Calculated properties

DFT-r2SCAN predicts that monoclinic La2B3C2 [#10] has an absorption of a small sphere in water (400 to 700 nm) of 18 μm²/μm³ and an absorption of a small sphere in water (700 to 1350 nm) of 7.9 μm²/μm³.